Calculated properties

1. HgB2S4 (P21/c): r2SCAN+rVV10 unit cell volume (14 atoms) 287.8 Å³
2. Zn2Mg3Se5 (R-3m): r2SCAN+D3(BJ)-ATM unit cell volume (hexagonal axes) 586.1 Å³, number of formula units Z 3
3. TiZrHfTe6 (P312): optB88-vdW unit cell volume 276.4 Å³, number of formula units Z 1, volume per atom 30.71 Å³
4. In2GaB2P4N (Imm2): r²SCAN volume of the conventional unit cell (20 atoms) 326.3 Å³, volume per atom 16.32 Å³